Computed values

We ran r2SCAN+rVV10 on TaRu4Ga3 (space group I4/mmm) and found that its unit cell volume is 221.9 Å³ and its number of formula units Z is 2.

We ran DFT-PBE on orthorhombic CoB (space group No. 62) and found that its unit-cell volume is 61.87 Å³ and its number of formula units Z is 4.

When Pt5SnSb (space group P4/mmm) is calculated with vdW-DF3-opt1, the unit cell volume is 123.1 Å³, the number of atoms in the cell is 7 and the volume per atom is 17.58 Å³.

We ran DFT (r2SCAN) on orthorhombic LaBiAl<sub>2</sub>O<sub>6</sub> (space group No. 36) and found that its unit cell volume is 439.2 Å³ and its number of formula units Z is 4.